Computed values

Crystal & Space group & Case & Functional & Remark & Result \\
\hline
Al5InLa2 & Amm2 & - & DFT (r2SCAN) & - & unscreened Drude plasma frequency ħω_p 3.45 eV; minimum principal-axis bare plasma energy ħω_p,min 2.62 eV; lowest-energy plasmon 12.95 eV; plasmonic figure of merit −ε′/ε″ at 633 nm 0.25; fraction of incident sunlight absorbed by an opaque specimen 38 %; fraction of daylight transmitted by a 10-nm-thick film 17 % \\
Pt2NiCa & R-3m & - & DFT (r2SCAN) & - & electronic density of states at the Fermi level N(EF) 0.59 per eV per atom \\
Na3PbCl6 & R-3 & - & r2SCAN+rVV10 & - & distance to the convex hull 60 meV atom⁻¹; cohesive energy 3.13 eV/atom; crystal density 3.01 g/cc; formation enthalpy with spin-orbit coupling -1.661 eV/atom \\
cesium trichlorocuprate(II) (CsCuCl3) & C2/c & - & r2SCAN+U+rVV10 & - & main component Vzz of the EFG tensor at Cs 5.55 ×10²¹ V/m²; η of the EFG at Cs 0.02; magnitude of e²qQ/h at the Cs site 0.460 MHz; highest nuclear quadrupole resonance frequency of cesium 0.099 MHz; main component Vzz of the EFG tensor at Cu -16.4 ×10²¹ V/m²; η of the EFG at Cu 0.30 \\
Rh2Ti2SbAs & Pm & N_{As}, 1a site (0.25, 0, 0.24), most favorable growth conditions for the defect & r2SCAN with HSE06 band edges & - & formation energy (EF = Eg/2) 5.39 eV \\
MoBiN3 & Ama2 & uniaxial strain ∥ [100]: -2% & SevenNet-l3i5 (machine-learned potential) & - & mean atomic volume 16 A^3/atom \\
NiHfSi & R-3m & Hf_{Ni}× (7-fold site), 36 atoms/cell & r2SCAN0 & doubtful & computed maximum bandgap in the neighbourhood of the Fermi energy 0.894 eV; computed HOMO-LUMO energy gap ΔEHL 0.894 eV \\
Zr3HfN4 & R-3m & (0001) facet, top layer half a plane of Zr, then N, Zr and N & DFT (r2SCAN) & - & E_vac − EF 3.9 eV \\